First-principles data

| Crystal | Space group | Functional | Remark | B/G | Longitudinal wave speed cL [km/s] | Transverse speed of sound [km/s] | Mean acoustic wave velocity [km/s] | θ_Debye [K] | Minimum lattice thermal conductivity [W/m·K] |
|---|---|---|---|---|---|---|---|---|---|
| TaIr₃Ga₂ | P4/mmm, No. 123 | DFT (r2SCAN) | metallic, and in good metals electrons carry most of the heat | 2.27 | 4.98 | 2.62 | 2.93 | 359 | 0.96 |
| ZrTiS₄ | C2/m, No. 12 | r2SCAN+rVV10 | - | 1.43 | 4.66 | 2.80 | 3.10 | 334 | 0.75 |
| Y₈InS₄ | I4/m, No. 87 | r2SCAN+rVV10 | metallic, and in good metals electrons carry most of the heat | 1.77 | 5.08 | 2.88 | 3.21 | 326 | 0.70 |
| Mg₃MoN₄ | C2/m, No. 12 | DFT (r2SCAN) | - | 1.83 | 7.15 | 4.02 | 4.48 | 579 | 1.6 |
| NiPt | P2/m, No. 10 | DFT (r2SCAN) | metallic, and in good metals electrons carry most of the heat | 2.47 | 4.62 | 2.37 | 2.65 | 334 | 0.93 |
| SrHfSb₂ | R3̄m, No. 166 | r2SCAN+rVV10 | metallic, and in good metals electrons carry most of the heat | 1.69 | 3.84 | 2.21 | 2.46 | 236 | 0.48 |
| La₂PdSn₄ | Amm2, No. 38 | DFT (r2SCAN) | metallic, and in good metals electrons carry most of the heat | 1.94 | 3.84 | 2.12 | 2.36 | 233 | 0.49 |
| BaAg2GaF8 | P-1 | DFT (r2SCAN) | - | 3.29 | 3.42 | 1.59 | 1.79 | 216 | 0.60 |
| Ni₂MnF₆ | P3̄1m, No. 162 | r2SCAN+U | - | 2.64 | 5.84 | 2.93 | 3.29 | 432 | 1.3 |
| BaBiNbO₆ | P3̄1c, No. 163 | DFT (r2SCAN) | - | 2.61 | 4.55 | 2.29 | 2.57 | 300 | 0.78 |
| GdRhSi | Pnma, No. 62 | DFT (r2SCAN) | metallic, and in good metals electrons carry most of the heat | 2.24 | 4.70 | 2.49 | 2.78 | 314 | 0.78 |
| MgPdSi | P2₁/c, No. 14 | DFT (r2SCAN) | metallic, and in good metals electrons carry most of the heat | 2.87 | 5.28 | 2.58 | 2.89 | 339 | 0.90 |
| BaGaAl | P4/nmm | DFT (r2SCAN) | metallic, and in good metals electrons carry most of the heat | 1.18 | 3.51 | 2.21 | 2.43 | 239 | 0.48 |
| Cs₂AlF₅ (dicesium pentafluoroaluminate) | Pmn2₁, No. 31 | DFT (r2SCAN) | - | 2.37 | 3.05 | 1.58 | 1.77 | 197 | 0.48 |
| C2H10N2Nd2O16S4 | P-1 | r2SCAN+rVV10 | - | 2.20 | 4.81 | 2.56 | 2.86 | 392 | 1.2 |
| TlMnAs₃S₆ | P31c, No. 159 | DFT (r2SCAN) | - | 1.54 | 2.76 | 1.62 | 1.80 | 184 | 0.39 |
| Sr₂RhPd₃Ga₄ | P4̄m2, No. 115 | DFT (r2SCAN) | metallic, and in good metals electrons carry most of the heat | 3.16 | 4.19 | 1.98 | 2.23 | 246 | 0.62 |
| MoRuSi | Pnma | DFT (r2SCAN) | metallic, and in good metals electrons carry most of the heat | 3.16 | 6.52 | 3.08 | 3.46 | 428 | 1.2 |
| Cu₃ZnGe | R3̄m, No. 166 | DFT (r2SCAN) | metallic, and in good metals electrons carry most of the heat | 2.20 | 4.74 | 2.52 | 2.82 | 349 | 0.94 |
| C₁₀H₈CdCl₂I₂N₂ | P2₁/c, No. 14 | r2SCAN+rVV10 | - | 2.94 | 2.39 | 1.16 | 1.30 | 158 | 0.43 |
| ScVC₂ | P6₃/mmc, No. 194 | DFT (r2SCAN) | metallic, and in good metals electrons carry most of the heat | 1.42 | 9.41 | 5.68 | 6.28 | 851 | 2.4 |
| Ca₃Mg₂Al₄ | C2/m, No. 12 | DFT (r2SCAN) | metallic, and in good metals electrons carry most of the heat | 1.22 | 6.51 | 4.07 | 4.48 | 462 | 0.98 |
| WRu4Al3 | I4/mmm | DFT (r2SCAN) | metallic, and in good metals electrons carry most of the heat | 1.83 | 6.54 | 3.68 | 4.09 | 509 | 1.4 |
| Mg₂Pd₃ | C2/m, No. 12 | DFT (r2SCAN) | metallic, and in good metals electrons carry most of the heat | 2.68 | 4.74 | 2.37 | 2.66 | 318 | 0.85 |